Computed values

MnPd2Cu in Fm-3m / HSE06 / magnetic moment per formula unit: 4.85 μB
KNa2CrO4 in I-42m / HSE06 (remark: other calculations of this phase find no net moment) / magnetic moment: 1.00 μB per formula unit
rhombohedral lithium silicide (Li2Si) in R-3m / PBE / magnetic moment per formula unit: 0.00 μB
Ta4V5B8 in I4/m / r2SCAN / net moment: 0.00 μB/formula unit
tetragonal ScPd2Zn intermetallic in I4/mmm / r2SCAN / magnetic moment: 0.00 μB/formula unit
Bi3SbS6 in R-3m / r2SCAN+rVV10 / total magnetic moment: 0.00 μB/formula unit
trigonal barium nickel tantalum oxide (Ba3NiTa2O9) in P-3m1 / LDA (remark: in its own antiferromagnetic order) / magnetic moment per formula unit: 0.00 μB
rhombohedral Ba3LiO6Sb in R-3c / r2SCAN / net moment: 0.00 μB/formula unit
trigonal potassium sodium tin antimonide (KNaSn2Sb2) in P3m1 / r2SCAN+rVV10 / magnetic moment: 0.00 μB/formula unit
tetragonal Ir4Co intermetallic in I4/m / HSE06 (remark: other calculations of this phase find no net moment) / net moment per formula unit: 2.51 μB
B2 AlFe / r2SCAN+SOC (remark: other calculations of this phase find no net moment) / total magnetic moment: 0.77 μB per formula unit
HoGa2 in Imma / HSE06 (remark: 4f moments left out) / magnetic moment: 0.00 μB per formula unit
orthorhombic Fe5Co intermetallic in Cmmm / r2SCAN / net moment: 14.91 μB per formula unit
orthorhombic ZrGa2 intermetallic in Cmmm / r2SCAN / total spin moment: 0.00 μB per formula unit
tetragonal MnCo2Pd intermetallic in P4mm / HSE06 (remark: another spin order may be lower) / total magnetic moment: 8.35 μB/formula unit
Rb2CdTiO4 in I-4 / r2SCAN / total spin moment: 0.00 μB/formula unit
monoclinic AlCsGd2O10Ta2 in P2_1/c / r2SCAN+rVV10 / total magnetic moment: 0.00 μB per formula unit
orthorhombic copper iridium oxide (CuIrO2) in Pmmm / r2SCAN / net magnetic moment: 0.00 μB/formula unit
monoclinic indium gallium arsenide (In4GaAs5) in P2_1 / HSE06 / net moment: 0.00 μB per formula unit
Ca2Fe(BO3)2 in P-1 / r2SCAN+U / net magnetic moment per formula unit: 0.00 μB
orthorhombic Mn6Pt5Cu intermetallic in Pmmm / PBE (remark: another spin order may be lower) / magnetic moment per formula unit: 25.53 μB
orthorhombic manganese lead oxide (MnPb8O) in Pmmn / r2SCAN / total magnetic moment per formula unit: 0.00 μB
Mn2Fe2Ge2N in C2/m / MS-PBEl (remark: another spin order may be lower) / total magnetic moment: 7.52 μB per formula unit
orthorhombic V3Rh5 intermetallic in Amm2 / r2SCAN / magnetic moment per formula unit: 0.00 μB